* Y6ScInN8 (space group C2/m): PBEsol cell volume V (32 atoms) 438.2 Å³, volume per atom 13.69 Å³
* alpha-V2O5 (space group Pmmn): revPBE+D3 cell volume V 181.7 Å³, number of atoms in the cell 14
* CaMg4B (space group P-3m1): PBEsol cell volume V 252.1 Å³, number of atoms in the cell 12, volume per atom 21.01 Å³
* MoAu2 (space group P6/mmm): PBEsol cell volume V 48.96 Å³, number of formula units Z 1